r2SCAN+rVV10 predicts that LiCl(100) [Fm$\bar{3}$m] covered by HfSiS(001) [P4/nmm] (remark: this method failed a lab check: work of separation) has an ideal work of separation of 0.623 J/m2.